Calculated properties

[r²SCAN+rVV10] PbFCl-type lanthanum fluorosulfide (001) deposited on monoclinic Ba2ZnO3(001): work of separation = 0.883 J/m², shortest distance across = 2.19 Å, interface dipole = 2.47 eV
[r²SCAN+U] Br1 Cl6 Rb2 U1 (space group P1): electrons per atom (filled shells, Rb 4p) = 6.0, band centre from the valence band top (filled shells, Rb 4p) = -9.96 eV, electrons per atom (filled shells, U 6d) = 2.5, electrons per atom (filled shells, U 5f) = 2.6, band centre from the valence band top (filled shells, U 5f) = -2.42 eV, electrons per atom (filled shells, Br 4p) = 5.8